[r2SCAN+rVV10] ZrAu2PtO5 in Pnma, #62: volume per atom = 13.1 A^3/atom
[r2SCAN+rVV10] HoCaKBr6 in P-31c, #163: avg. Bader charge (K) = 0.86 e, avg. Bader charge (Ca) = 1.56 e, avg. Bader charge (Ho) = 2.04 e, avg. Bader charge (Br) = -0.74 e
[DFT-r2SCAN] PdAl7 in Cmcm: ħω_p = 7.01 eV, root-mean-square Fermi velocity = 9.37 ×10⁵ m/s, interconnect figure of merit ρλ = 10.2 ×10⁻¹⁶ Ω m², ħω_p,min = 6.84 eV, maximum plasma frequency = 7.25 eV, resistivity scaling figure of merit ρλ for the best axis = 9.71 ×10⁻¹⁶ Ω m²
[DFT-r2SCAN] Mg3CuAu4 in P4/mmm: shear modulus μ = 31.5 GPa, Young's modulus (Y) = 85.8 GPa, Poisson's ratio = 0.36, density ρ = 11.5 g/cm3, hydrostatic bulk modulus = 104 GPa, universal anisotropic index = 4.0
[r2SCAN+rVV10] rock-salt ScSb: absorption cross section per unit volume of a small sphere in water from 400 to 700 nm = 13 μm²/μm³, absorption cross section per unit volume of a small sphere in water from 700 to 1350 nm = 4.4 μm²/μm³
[DFT-r2SCAN] AgMg2 in P-62m, #189: hyperbolic bandwidth = 0.00 eV, average interband contribution to Im(ε) in the 800–2500 nm range = 44
[DFT-r2SCAN] Zn2Ca in P6_3/mmc, #194: volume per atom = 19.5 A^3/atom
[DFT-r2SCAN] Hf6ScN8 in Fm-3m, #225: volume per atom = 12.0 A^3/atom